* KZrS2 in No. 166: r2SCAN+rVV10 net moment 0.00 μB/atom